According to DFT-r2SCAN, ScHf4C5 (R-3m) has a unit cell volume (hexagonal axes) of 376.5 Å³ and a number of atoms in the cell of 30. According to DFT-r2SCAN, tetragonal TlCuCdS2 (I-4m2) has a unit cell volume (Z = 2) of 223.6 Å³. At the DFT-PBEsol level, orthorhombic Pd3As2Se4 (Pbca) shows a unit cell volume of 681.8 Å³ and a number of formula units Z of 4. At the DFT-r2SCAN level, tetragonal YFe5B2 (P4/mmm) shows a unit cell volume of 100.9 Å³ and a number of atoms in the cell of 8. At the DFT-r2SCAN level, hexagonal Sc3Ru3BP2 (P-62m) shows a unit cell volume (9 atoms) of 126.9 Å³. According to PET-OMAD-S (machine-learned potential), Sc2AuAl3 (P63/mmc) has a unit cell volume of 210.2 Å³ and a number of atoms in the cell of 12. According to GFN1-xTB (tight binding), monoclinic Mo4S7Se (Pm) (remark: doubtful: it relaxed to a cell whose proportions differ from the given one's by over 8%) has a unit cell volume of 218.4 Å³ and a number of formula units Z of 1. According to r2SCAN-L, HfTi3CN3 (Pm-3m) has a unit cell volume (Z = 1) of 82.15 Å³ and a volume per atom of 10.27 Å³. At the DFT-r2SCAN level, Li4Al3Ti3Nb5O25 (Cm) shows a unit cell volume (80 atoms) of 929.6 Å³. According to DFT-r2SCAN, orthorhombic RbZnAuS2 (Cmme) has a unit cell volume of 504.4 Å³ and a number of atoms in the cell of 20. At the MACE-MPA-0 (machine-learned potential) level, tetragonal SrBaOsO4 (I4mm) shows a unit cell volume (14 atoms) of 207.0 Å³. According to rMS-RPBEl, YPt2Sn (P63/mmc) has a unit cell volume of 160.5 Å³ and a number of formula units Z of 2.